{"compound": "platinum", "space_group": "P6₃/mmc", "method": "r²SCAN", "density of electronic states g(E) within roughly 0.2 eV on either side of the Fermi level [states/eV per atom]": 1.646, "mean carrier speed at the Fermi energy [10⁵ m/s]": 3.592}
{"compound": "Cu₂MgGaS₄", "space_group": "I4̄2m", "method": "r²SCAN", "electric field gradient (EFG) Vzz at sulfur nuclei [×10²¹ V/m²]": 6.33, "S quadrupolar asymmetry parameter ηQ": 0.89, "modulus of the sulfur nuclear quadrupole coupling e²Qq/h [MHz]": 10.6, "highest pure quadrupole resonance frequency of sulfur [MHz]": 5.98}
{"compound": "WFeCo", "space_group": "Imma", "method": "r²SCAN", "electric field gradient (EFG) Vzz at tungsten nuclei [×10²¹ V/m²]": 1.72, "W quadrupolar asymmetry parameter ηQ": 0.13, "electric field gradient (EFG) Vzz at iron nuclei [×10²¹ V/m²]": -3.09, "Fe quadrupolar asymmetry parameter ηQ": 0.10, "electric field gradient (EFG) Vzz at cobalt nuclei [×10²¹ V/m²]": -4.72, "Co quadrupolar asymmetry parameter ηQ": 0.32}
{"compound": "ZnInGaSe₄", "space_group": "I4̄", "system": "temperature: 600 K", "method": "r2SCAN+rVV10", "cutoff frequency for 50% of the phonon heat transport in 100 nm grains [1/cm]": 44, "cutoff frequency for 90% of the phonon heat transport in 100 nm grains [1/cm]": 83}
{"compound": "dimolybdenum nitride", "space_group": "R3̄m", "system": "at p = 4 GPa", "method": "MACE-MPA-0 (machine-learned potential)", "lowest ω_opt(Γ) (< 0 if imaginary) [1/cm]": 130.2}
{"compound": "ζ-Ta₄C₃", "space_group": "R3̄m", "method": "SevenNet-l3i5 (machine-learned potential)", "volume [A^3/atom]": 12.4}
{"compound": "Pbcn Rh2S3(100) on F-43m InP(100)", "method": "r2SCAN+rVV10 with HSE06 band edges", "valence band offset Ev(Rh₂S₃) − Ev(InP) [eV]": 0.313, "conduction band offset Ec(Rh₂S₃) − Ec(InP) [eV]": 0.0755}
{"compound": "ScH3", "space_group": "R-3c", "system": "at 10 GPa", "method": "PBEsol", "density of electronic states g(E) within roughly 0.2 eV on either side of the Fermi level [states/eV per atom]": 0.117}
{"compound": "ruthenium ditelluride", "space_group": "P3̄1m", "system": "temperature: 300", "method": "r²SCAN", "largest eigenvalue of κ_lat (r2SCAN, phonon BTE, T = 300 K) [W/(m·K)]": 10.47, "mean κ_lat at 300 K with no phonon–isotope scattering (r2SCAN phonon BTE) [W/(m·K)]": 9.48, "proportion of heat-carrying phonon scattering due to four-phonon interactions in an r2SCAN BTE calculation at 300 K [%]": 5.4, "phonon MFP at 50% of cumulative κL at 300 K from the Boltzmann transport equation with r2SCAN [nm]": 39.8, "lattice thermal conductivity κa at 300 K from r2SCAN BTE calculations [W/(m·K)]": 8.02, "phonon thermal conductivity along b at 300 K from r²SCAN Boltzmann transport calculations [W/(m·K)]": 8.02}
{"compound": "eta-Ti₄Ni₂N", "method": "r²SCAN", "plasma frequency ωp [eV]": 1.74, "root-mean-square Fermi velocity [×10⁵ m/s]": 1.42, "resistivity–mean free path product (ρλ) [×10⁻¹⁶ Ω m²]": 25.3}
{"compound": "Na₂Ce₂USe₆", "space_group": "C2/m", "method": "r2SCAN+rVV10", "conduction-band effective mass [m_0]": 11.00}
{"compound": "TiGeN₂O", "space_group": "Cc", "method": "CAM-B3LYP+SOC", "lowest ω_opt(Γ) (< 0 if imaginary) [1/cm]": 139.2}
{"compound": "BaSc₂Sb₂O", "space_group": "P4/mmm", "method": "r²SCAN", "free-carrier plasma frequency [eV]": 1.8, "root-mean-square Fermi velocity [×10⁶ m/s]": 0.47, "density of states at the Fermi level for both spins [per eV per atom]": 0.14, "Eliashberg coupling constant λ": 0.16, "electron-phonon coupling parameter for transport": 0.17, "phonon energy at which the cumulative transport electron-phonon coupling reaches half its total [meV]": 22}
{"compound": "CuZn₂(PO₄)₂", "space_group": "P1̄", "method": "r²SCAN", "volume [A^3/atom]": 11.1}
{"compound": "AgCo₅S₈", "space_group": "F4̄3m", "method": "r²SCAN", "colour parameter L*": 70, "a* (CIELAB colour)": 0.00, "CIELAB b*": 1, "C* (CIELAB color)": 1}
{"compound": "Ce₂VZnAs₂O₂", "space_group": "P4̄m2", "method": "r²SCAN", "E_coh [eV per atom]": 5.21, "ρ [g/cm^3]": 6.59}